| compound | symmetry | case | theory | remark | result |
|---|---|---|---|---|---|
| orthorhombic perovskite SrRuO3(010) deposited on cubic ZnSe(100) | - | - | r²SCAN+rVV10 | - | shortest distance across 1.90 Å; interface dipole 0.58 eV |
| calcium niobium nitride Ca3NbN3 | Cmcm | evaluated at temperature T = 600 K | r2SCAN | - | lattice thermal conductivity within one 100 nm grain (a) 2.3 W/(m K); lattice thermal conductivity within one 100 nm grain (b) 2.5 W/(m K); lattice thermal conductivity within one 100 nm grain (c) 2.7 W/(m K) |
| barium aluminum tantalum oxide Ba2AlTaO6 | Fm-3m | electrons | HSE06 + spin-orbit coupling | - | highest power factor over relaxation time (300 K) 13 ×10¹⁰ W/(m K² s); highest power factor over relaxation time (600 K) 40 ×10¹⁰ W/(m K² s); highest power factor over relaxation time (900 K) 63 ×10¹⁰ W/(m K² s) |
| beta-ZrNBr | - | carbon dopant on a nitrogen site | DD-RSH-CAM | further charges may be stable | transition level above valence band (+3/+2) 0.65 eV; transition level below conduction band (+3/+2) 2.25 eV; transition level above valence band (+2/-1) 1.30 eV; transition level below conduction band (+2/-1) 1.59 eV |
| CaCr2O7 | P21 | - | r2SCAN | - | electron density of states mass 20 m_e; effective density of conduction states at 300 K 2.2e+21 per cm³; distance to the next conduction band 0.00 eV; hole mass 20 m_e; hole density of states mass 14 m_e; effective density of valence states at 300 K 1.3e+21 per cm³ |
| ordered InP0.375As0.5Sb0.125 | R3m | neutral phosphorus vacancy (site 1 of 3), 48-atom supercell | PBEsol | doubtful: this method may have relaxed the cell to another structure than the given one | net spin moment of the cell 0.374 μB; largest spin moment on one atom 0.028 μB |
| TlRb4SbCl12 | P4/mmm | - | r²SCAN+rVV10 | - | field gradient Vzz (Sb) -0.89 ×10²¹ V/m²; field gradient's asymmetry (Sb) 0.00; quadrupole coupling size (Sb) 11.7 MHz; highest NQR line (Sb) 3.50 MHz |
| TaRuCoNi | Pmmm | - | HISS | - | calculated band gap 0.0 eV |
| magnesium titanium nitride MgTiN2 | Pnma | evaluated at temperature T = 300 K | r2SCAN | - | frequency below which heat is carried (50%) 91 cm-1; frequency below which heat is carried (90%) 276 cm-1 |
| Ag4SF4 | C2/m | - | r2SCAN | - | permittivity at 633 nm (ε1) -0.81; permittivity at 633 nm (ε2) 2.6 |
| HfPd2In intermetallic | P4/mmm | uniaxial [100] strain of +1.5%, laterally clamped | LDA | - | density of states within about 0.2 eV of the Fermi level 0.510 states/eV per atom; mean Fermi velocity 4.020 10⁵ m/s; energy relative to the unstrained cell 2.325 meV/atom; uniaxial stress, positive in tension 2.794 GPa |
| BaCrMoTe4 | Pnma | - | r2SCAN | - | volume 30 Å³ per atom |
| bismuth tantalum oxide BiTaO4 | Pnna | - | r²SCANh | of the electrons alone, at long wavelengths | refractive index 2.25; birefringence 0.0543 |
| TaSbSe4 | C2/m | - | HSE06 | - | calculated band gap 0.0 eV |
| C34H28Cl4Cu2N2O8 | P-1 | - | r²SCAN+rVV10 | - | elastic constant (C44) 3.6 GPa; elastic constant (C55) 3.2 GPa; elastic constant (C66) 5.9 GPa; elastic constant (C14) -0.6 GPa; elastic constant (C15) -1.4 GPa; elastic constant (C16) 0.1 GPa |
| Mg3Ti2 intermetallic | R-3m | - | r2SCAN | - | volume 20 Å³ per atom |
| C18H8N4Te2 | C2/m | under an applied pressure of 1 GPa | r²SCAN+D3(BJ) | - | volume 10 Å³ per atom |
| InTlSr2Br5Cl | P1 | - | r2SCAN | doubtful: two programs disagree under PBEsol | hole mass (harmonic mean over directions) 5.999 m_e |
| ordered AuIn0.5Ga0.5O3 | C2/c | evaluated at temperature T = 300 K | r2SCAN | - | cubic forces at classical thermal displacements percent of harmonic 13; four phonon percent of heat carrying phonons scattering 19; tunnelling percent of conductivity 14 |
| Sc2Ca2Sb2P | I4/mmm | - | r²SCAN+rVV10 | - | unscreened plasma energy of free electrons 2.25 eV; least unscreened plasma energy over polarisations 1.01 eV; lowest plasmon 14.36 eV; sunlight absorbed by an opaque piece 63 %; daylight through a 10 nm film 39 %; width of hyperbolic range 0.18 eV |
| Mg2AgIn intermetallic | P4/mmm | - | r2SCAN | - | electrons per atom (filled shells, Ag 4d) 9.9; band centre from the Fermi level (filled shells, Ag 4d) -5.37 eV; electrons per atom (filled shells, In 5s) 1.6; band centre from the Fermi level (filled shells, In 5s) -5.75 eV; electrons per atom (filled shells, In 5p) 3.3; band centre from the Fermi level (filled shells, In 5p) -2.82 eV |
| BaNaBO3 | C2/m | - | r2SCAN | - | mean on site force constant (Na) 58 N/m; mean on site force constant (Ba) 111 N/m; mean on site force constant (B) 607 N/m; mean on site force constant (O) 274 N/m |
| cubic Lu2Ti2O7(100) deposited on tetragonal HfO2(001) | - | - | r²SCAN+rVV10 | - | work of separation 2.16 J/m²; shortest distance across 2.00 Å; interface dipole -0.52 eV |
| Cu7Ag intermetallic | I4/mmm | - | r2SCAN | - | highest phonon frequency 249 cm-1; mean phonon frequency 159 cm-1; Debye temperature of the mean phonon frequency 306 K; widest phonon gap 0 cm-1; zero point energy 29.6 meV/atom; isochoric specific heat at 298 K 0.342 J/(g K) |
| potassium cadmium arsenide KCd4As3 | R-3m | (10-11) surface, outermost layer a half layer of K, subsurface Cd | r²SCAN+rVV10 | - | surface energy 0.6 J/m² |
| bismuth magnesium hafnium oxide Bi2MgHfO6 | R3 | - | r2SCAN | - | bulk modulus 87 GPa |
| MgRuSn4 intermetallic | I4/mcm | (110) surface, outermost layer 2 Sn, subsurface Sn | r2SCAN | - | work function 4.5 eV |
| Mn2Fe3SbP6O24 | R3 | - | r²SCAN+U | - | net magnetic moment 0.1 μB per atom |
| silver chromium oxide Ag2CrO2 | P-3m1 | (0001) surface, outermost layer Ag, subsurface Ag | r2SCAN | - | work function 4.4 eV |
| Sr2P4O12·6H2O | P-1 | - | r2SCAN | - | field gradient Vzz (Sr) 2.60 ×10²¹ V/m²; field gradient's asymmetry (Sr) 0.12; quadrupole coupling size (Sr) 19.1 MHz; highest NQR line (Sr) 3.19 MHz |
| dysprosium ruthenium silicide DyRu2Si2 | I4/mmm | - | r2SCAN | - | states at the Fermi level 0.42 per eV per atom |
| magnesium manganese chromium oxide MgMn3CrO8 | Cm | - | r²SCAN+U | - | mean Bader charge (Mg) 1.76 e; mean Bader charge (Mn) 1.93 e; mean Bader charge (Cr) 1.85 e; mean Bader charge (O) -1.17 e |